Simulation summary

r2SCAN predicts that Ba2MnTiO6 (R3m, rhombohedral) has a calculated density of 6.01 g cm⁻³, a signed distance to the hull of all other phases (positive above) of -8 meV/atom and a cohesion energy of 5.93 eV per atom. PBEsol gives ScInGaN3 (P3m1) (remark: without LO-TO splitting) a highest Γ-point phonon frequency of 619 1/cm. PBEsol gives BeZnS2 (P63mc, hexagonal) a total (electronic + ionic) dielectric constant of 8. r²SCAN, of the electrons alone, at long wavelengths gives Na3PO4 (I-42m, tetragonal) a birefringence of 0.009 and an index of refraction (n) of 1.480. In the lab, Na3PO4 (P-421c) shows a refractive index of 1.493 (at 589 nm, least principal value). r²SCAN+rVV10 predicts that CsAg2PS4 (I-42m, tetragonal) has a formation energy from the elements of -0.6 eV per atom. r2SCAN gives Li2AuPS4 (C2, monoclinic) a volume per atom of 21 A^3/atom. r²SCAN+rVV10 predicts that RbK2PtGe4 (Pmmn, orthorhombic) has a calculated density of 4.59 g cm⁻³, a signed distance to the hull of all other phases (positive above) of 36 meV/atom, a cohesion energy of 3.43 eV per atom and a DOS at EF of 0.19 per eV per atom. r2SCAN gives Th2GeWN6 (R3, rhombohedral) a net magnetic moment μ of 0.0 Bohr magnetons per atom.